Simulation summary

At the HSE06 level, the MnSe₂O₅(110) surface (No. 15) (Se-terminated, with O beneath, from the bulk band edges) shows a surface electron affinity of 2.14 eV. At the r2SCAN level, the (110) surface of Ca2SiF8 (C2/m) (ending in F over Ca, from the bulk band edges) shows a surface electron affinity of -0.56 eV.